{"compound": "BeWN2", "space_group": "R3m", "system": "temperature: 300, mass of: Be, mass: 2.0", "method": "Boltzmann equation in r2SCAN, with Be's mass set to 2", "off-diagonal share of the phonon thermal conductivity at 300 K from r2SCAN Boltzmann transport with one atomic species assigned a different mass [%]": 0.00, "Γ_4ph/Γ_total of heat-carrying phonons at 300 K (r2SCAN, BTE, mass of one element changed) [%]": 3.0, "Λ_50 at 300 K (phonon BTE, r2SCAN, mass of one element changed) [nm]": 297.3, "r2SCAN phonon thermal conductivity in the a direction at 300 K from Boltzmann transport theory with one element's mass artificially altered [W m⁻¹ K⁻¹]": 124.30, "phonon thermal conductivity along the b axis at T = 300 K from r²SCAN Boltzmann transport calculations with the mass of one atomic species modified [W m⁻¹ K⁻¹]": 124.30, "c-axis lattice thermal conductivity at 300 K from the Boltzmann transport equation in r2SCAN with the atomic mass of one element altered [W m⁻¹ K⁻¹]": 100.79}
{"compound": "MoSeS", "space_group": "P-3m1", "system": "temperature: 300, mass of: Se, mass: 32.1", "method": "Boltzmann equation in r2SCAN+rVV10, with Se's mass set to 32.1", "off-diagonal share of the phonon thermal conductivity at 300 K from r2SCAN Boltzmann transport with one atomic species assigned a different mass [%]": 0.00, "Γ_4ph/Γ_total of heat-carrying phonons at 300 K (r2SCAN, BTE, mass of one element changed) [%]": 3.0, "Λ_50 at 300 K (phonon BTE, r2SCAN, mass of one element changed) [nm]": 136.5, "r2SCAN phonon thermal conductivity in the a direction at 300 K from Boltzmann transport theory with one element's mass artificially altered [W m⁻¹ K⁻¹]": 84.47, "phonon thermal conductivity along the b axis at T = 300 K from r²SCAN Boltzmann transport calculations with the mass of one atomic species modified [W m⁻¹ K⁻¹]": 84.47, "c-axis lattice thermal conductivity at 300 K from the Boltzmann transport equation in r2SCAN with the atomic mass of one element altered [W m⁻¹ K⁻¹]": 2.03}
{"compound": "Hg2Zn2Te3Se", "space_group": "C2", "system": "temperature: 300, mass of: Hg, mass: 112.4", "method": "Boltzmann equation in r2SCAN+rVV10, with Hg's mass set to 112.4", "off-diagonal share of the phonon thermal conductivity at 300 K from r2SCAN Boltzmann transport with one atomic species assigned a different mass [%]": 8.61, "Γ_4ph/Γ_total of heat-carrying phonons at 300 K (r2SCAN, BTE, mass of one element changed) [%]": 27.6, "Λ_50 at 300 K (phonon BTE, r2SCAN, mass of one element changed) [nm]": 35.2, "r2SCAN phonon thermal conductivity in the a direction at 300 K from Boltzmann transport theory with one element's mass artificially altered [W m⁻¹ K⁻¹]": 1.29, "phonon thermal conductivity along the b axis at T = 300 K from r²SCAN Boltzmann transport calculations with the mass of one atomic species modified [W m⁻¹ K⁻¹]": 1.23, "c-axis lattice thermal conductivity at 300 K from the Boltzmann transport equation in r2SCAN with the atomic mass of one element altered [W m⁻¹ K⁻¹]": 1.41}
{"compound": "huntite-type YAB", "system": "temperature: 300, grain: 20, mass of: Al, mass: 69.7", "method": "Boltzmann equation in r2SCAN, with Al's mass set to 69.7", "off-diagonal share of the phonon thermal conductivity at 300 K from r2SCAN Boltzmann transport with one atomic species assigned a different mass [%]": 4.41, "Γ_4ph/Γ_total of heat-carrying phonons at 300 K (r2SCAN, BTE, mass of one element changed) [%]": 9.2, "Λ_50 at 300 K (phonon BTE, r2SCAN, mass of one element changed) [nm]": 33.9, "r2SCAN phonon thermal conductivity in the a direction at 300 K from Boltzmann transport theory with one element's mass artificially altered [W m⁻¹ K⁻¹]": 8.70, "phonon thermal conductivity along the b axis at T = 300 K from r²SCAN Boltzmann transport calculations with the mass of one atomic species modified [W m⁻¹ K⁻¹]": 8.70, "c-axis lattice thermal conductivity at 300 K from the Boltzmann transport equation in r2SCAN with the atomic mass of one element altered [W m⁻¹ K⁻¹]": 11.29}
{"compound": "Mg2TaN3 (magnesium tantalum nitride)", "space_group": "Cmc2_1", "system": "temperature: 300, mass of: Ta, mass: 75.0", "method": "Boltzmann equation in r2SCAN, with Ta's mass set to 75", "off-diagonal share of the phonon thermal conductivity at 300 K from r2SCAN Boltzmann transport with one atomic species assigned a different mass [%]": 0.54, "Γ_4ph/Γ_total of heat-carrying phonons at 300 K (r2SCAN, BTE, mass of one element changed) [%]": 2.4, "Λ_50 at 300 K (phonon BTE, r2SCAN, mass of one element changed) [nm]": 115.1, "r2SCAN phonon thermal conductivity in the a direction at 300 K from Boltzmann transport theory with one element's mass artificially altered [W m⁻¹ K⁻¹]": 38.81, "phonon thermal conductivity along the b axis at T = 300 K from r²SCAN Boltzmann transport calculations with the mass of one atomic species modified [W m⁻¹ K⁻¹]": 39.47, "c-axis lattice thermal conductivity at 300 K from the Boltzmann transport equation in r2SCAN with the atomic mass of one element altered [W m⁻¹ K⁻¹]": 48.97}
{"compound": "Cs2Sn2O3 (cesium tin oxide)", "space_group": "Pnma", "system": "temperature: 300, mass of: Cs, mass: 39.1", "method": "Boltzmann equation in r2SCAN+rVV10, with Cs's mass set to 39.1", "off-diagonal share of the phonon thermal conductivity at 300 K from r2SCAN Boltzmann transport with one atomic species assigned a different mass [%]": 12.65, "Γ_4ph/Γ_total of heat-carrying phonons at 300 K (r2SCAN, BTE, mass of one element changed) [%]": 9.2, "Λ_50 at 300 K (phonon BTE, r2SCAN, mass of one element changed) [nm]": 19.4, "r2SCAN phonon thermal conductivity in the a direction at 300 K from Boltzmann transport theory with one element's mass artificially altered [W m⁻¹ K⁻¹]": 0.48, "phonon thermal conductivity along the b axis at T = 300 K from r²SCAN Boltzmann transport calculations with the mass of one atomic species modified [W m⁻¹ K⁻¹]": 2.66, "c-axis lattice thermal conductivity at 300 K from the Boltzmann transport equation in r2SCAN with the atomic mass of one element altered [W m⁻¹ K⁻¹]": 1.27}